- Mn2CoS4 (space group C2/m, #12): r²SCAN phonon contribution to the entropy (T = 50 K) 16.1 J/(mol K), phonon contribution to the entropy (T = 100 K) 60.9 J/(mol K), phonon contribution to the entropy (T = 200 K) 145.6 J/(mol K), phonon contribution to the entropy (T = 298 K) 207.2 J/(mol K), phonon contribution to the entropy (T = 600 K) 324.1 J/(mol K), phonon contribution to the entropy (T = 1000 K) 411.6 J/(mol K)
- Ti2Co8CuNi (space group P-4m2): PBEsol+DMFT coefficient of the T-linear term in the electronic heat capacity 132.7 mJ/(mol K²)
- Mg4Au5Ga (space group P4/mmm): r²SCAN E_above_hull 38 meV/atom, cohesive energy per atom 3.18 eV per atom, density of states at the Fermi level 0.28 per eV per atom, unrenormalized Sommerfeld coefficient γ_0 6.7 mJ/(mol K²), theoretical density 10.98 g/cm^3, ΔE_f with SOC -0.508 eV per atom
- CeNi2As2 (space group P4/nmm): r²SCAN C_v(50 K) 39.0 J/(mol K), C_v(100 K) 83.0 J/(mol K), C_v(200 K) 111.5 J/(mol K), C_v(298 K) 118.5 J/(mol K), C_v(600 K) 123.0 J/(mol K), C_v(1000 K) 124.0 J/(mol K)
- YNi2Al (space group P4/mmm), on the lattice of ScNi2Al: PBEsol+DMFT coefficient of the T-linear term in the electronic heat capacity 5.744 mJ/(mol K²)
- A15 AuZr3: r²SCAN E_above_hull 0.0 meV/atom, cohesive energy per atom 5.50 eV per atom, density of states at the Fermi level 0.92 per eV per atom, unrenormalized Sommerfeld coefficient γ_0 8.68 mJ/(mol K²), theoretical density 9.35 g/cm^3, ΔE_f with SOC -0.406 eV per atom
- CoMo (space group Pmma, #51): PBEsol+DMFT coefficient of the T-linear term in the electronic heat capacity 5.208 mJ/(mol K²)
- CuIrLa4 (space group P21/m, #11): r²SCAN E_above_hull 43 meV/atom, cohesive energy per atom 4.82 eV per atom, density of states at the Fermi level 1.14 per eV per atom, unrenormalized Sommerfeld coefficient γ_0 16.08 mJ/(mol K²), theoretical density 7.55 g/cm^3, ΔE_f with SOC -0.360 eV per atom